crystal  space group  functional  result
Ra$_{2}$ZrSnO$_{6}$  Fm-3m  r2SCAN  highest pure quadrupole resonance frequency of oxygen 1.08 MHz
Fr2AgCmCl6  Fm-3m  r2SCAN+rVV10  highest pure quadrupole resonance frequency of chlorine 5.31 MHz
double perovskite caesium silver indium bromide  -  r2SCAN+rVV10  highest pure quadrupole resonance frequency of bromine 116 MHz
RbNa3Ca4Cl12  Im-3  r2SCAN+rVV10  highest pure quadrupole resonance frequency of chlorine 3.03 MHz
HfZrMnRu  P4mm  r2SCAN  highest pure quadrupole resonance frequency of ruthenium 5.26 MHz
Ba$_{2}$GdPaO$_{6}$  Fm-3m  r2SCAN  highest pure quadrupole resonance frequency of oxygen 0.539 MHz
Rb2CdNpO6  Fm-3m  r2SCAN  highest pure quadrupole resonance frequency of oxygen 1.31 MHz